Simulation summary

LAK run on LiSi2P3 [Cmc2_1, orthorhombic] finished: volume = 19 Å³/atom